DFT results

Compound  Space group  Theory  Result
rhombohedral AlGaMgO$_4$  #160  MACE-MPA-0 (machine-learned potential)  volume of the conventional unit cell (hexagonal axes, 21 atoms) 223.4 Å³
tetragonal Al$_{16}$Co$_3$Zr$_4$  #123  r2SCAN  unit-cell volume (Z = 1) 369.6 Å³
tetragonal CaCdO$_2$  #123  PBEsol  unit cell volume (4 atoms) 53.12 Å³; volume per atom 13.28 Å³
orthorhombic I$_6$K$_4$Pb  #55  MACE-MPA-0 (machine-learned potential)  unit-cell volume (Z = 2) 982.2 Å³